At the vdW-DF2 level, ordered MoS₀.₅Se₁.₅ (Cm) (at p = 1.5 GPa) shows a mean atomic volume of 22.3 Å³ per atom.